Simulation summary

monoclinic bismuth oxide, temperature: 100, grain: 2
functional: Boltzmann equation in r2SCAN+rVV10
directionally averaged lattice thermal conductivity κ_L at 100 K from the r2SCAN phonon BTE: 6.55 W/m·K
lattice contribution to the thermal conductivity along the least conducting axis at 100 K, calculated by solving the BTE with the r²SCAN functional: 5.09 W/m·K
κ_L anisotropy (max/min) at 100 K from the r²SCAN phonon BTE: 1.57
average relative linewidth ⟨Γ/ω⟩ at 100 K from the r2SCAN phonon Boltzmann equation: 0.88 %
coherence fraction κ_C/(κ_P + κ_C) at 100 K from r2SCAN BTE calculations: 1.71 %
average lattice thermal conductivity at 100 K for a grain size of 2 nm (BTE, r2SCAN): 0.623 W/m·K